Calculated properties

At the GGA-PBEsol level, TaAgAl [Imma] shows a cell volume (12 atoms) of 192.2 Å³.